In the lab, SrSO4 (celestite, Pnma) shows a density of 4 g/cm³ (specific gravity, rounded).
Q: What does r2SCAN+rVV10 give for strontium sulphate (P21/c)?
A: The density is 3.90 g/cm3, the E_hull (compound itself excluded from the hull) is -328 meV/atom and the crystal binding energy relative to isolated atoms is 5.22 eV per atom.